Computed values

DFT-r2SCAN gives BaRhPdSb2 (P4/nmm, No. 129) a density of states at the Fermi level with spin-orbit coupling of 0.63 per eV per atom.
DFT-r2SCAN predicts that the (112) face of ZnTiN2 (zinc titanium nitride) (P-4m2, No. 115) has a valence band maximum below the vacuum level of 4.39 eV.
r2SCAN+rVV10 predicts that W(110) on MoN-ended MoN(11−20) (δ-MoN structure) has an ideal work of separation (W_sep) of 4.76 J m-2, a work of adhesion W_ad (at most 2γ_metal) of 4.76 J m-2, an equilibrium contact angle of 77.5 degrees and an interlayer distance at the interface of 2.07 Å.
DFT-r2SCAN gives CsRbSbF5 (Cmcm, No. 63) an effective mass of electrons along the crystallographic c axis of 1.0 m0, an electron effective mass along a of 1.1 m0 and an effective mass of electrons along the crystallographic b axis of 2.4 m0.
DFT-r2SCAN gives Be16BC7 (R-3m, No. 166) a volume per atom of 6.9 Å3/atom.
DFT-r2SCAN gives the (010) face of Mg2V2O7 (magnesium pyrovanadate) (P-1, No. 2) (O-terminated, with O, O and Mg2V beneath) an azimuthally averaged tensile surface stress of 1.1 N/m.
DFT-PBEsol predicts that the (10-10) face of Y2Pt4InAl (P-3m1, No. 164) (11.5 Å thick film) has a surface energy per unit area of 1.81 J m-2.
DFT-r2SCAN gives AlW3 (P4/mmm, No. 123) a D(E) averaged from about 0.2 eV below to about 0.2 eV above E_F of 0.740 states/eV per atom and a mean carrier speed at the Fermi energy of 4.982 10⁵ m/s.
DFT-r2SCAN predicts that MnCoGa2 (P4/mmm, No. 123) has an elastic stiffness constant C11 of 192 GPa, an elastic stiffness constant C12 of 56.9 GPa, an elastic stiffness constant C13 of 99.0 GPa, an elastic stiffness constant C33 of 155 GPa, an elastic stiffness constant C44 of 95.8 GPa and an elastic stiffness constant C66 of 98.1 GPa.
PBEsol + SOC predicts that TaIrGa (P-62m, No. 189) has a Drude plasma frequency of 3.2 eV, an rms Fermi velocity of 0.40 ×10⁶ m/s, a logarithmic average phonon frequency ω_log of 15 meV, a λ-weighted rms phonon frequency √⟨ω²⟩ of 17 meV, a λ⟨ω²⟩ of 130 meV² and a phonon energy at which the cumulative electron-phonon coupling λ(ω) reaches half its total of 15 meV.
DFT-r2SCAN predicts that Sr3MgZn3 (Cmcm, No. 63) has a ΔE_f of -0.18 eV per atom.
DFT-PBE predicts that ZnAl2O4 spinel (Fd-3m) has a ΔE_f of -2.60 eV per atom. When it is measured, the formation enthalpy is -2067 kJ/mol (cubic).
r2SCAN + SOC predicts that Bi2WO6 (BWO) (P42/mnm, No. 136) has a thermoelectric power of the undoped crystal at 900 K with density-of-states scattering of -192 μV/K.
a learned potential, on slabs that it relaxed and DFT didn't gives V2WRu (Fm-3m) (face: (1 0 0)) a ⟨γ⟩_Wulff (MLIP-relaxed slabs, not DFT-relaxed) of 3.68 J m-2, an area fraction of the dominant facet family in the Wulff shape (MLIP-relaxed slabs, no DFT relaxation) of 48 %, a Wulff shape flatness (MLIP-relaxed slabs, no DFT relaxation) of 1, an elongation of the Wulff construction from slabs optimized with a machine learning interatomic potential but not with DFT of 1, a sphericity of the equilibrium crystal shape from slabs relaxed with a machine-learning potential rather than DFT of 0.98 and an area fraction of {100} facets in the Wulff shape (MLIP-relaxed slabs, no DFT relaxation) of 1 %.
DFT-r2SCAN predicts that NaBaScSi2O7 (P21/m, No. 11) has an elastic stiffness constant C11 of 148 GPa, an elastic stiffness constant C12 of 65.2 GPa, an elastic stiffness constant C13 of 60.4 GPa, an elastic stiffness constant C22 of 234 GPa, an elastic stiffness constant C23 of 48.6 GPa and an elastic stiffness constant C33 of 154 GPa.
DFT-r2SCAN gives glassy Fe0.58Co0.32B0.1 (remark: a learned potential made the glass) a dens. of 7.866 g/cm³, an average coordination number Z of 12.5, an average bond length of 2.515 Å and an energy of formation from the elements of 0.047 eV per atom.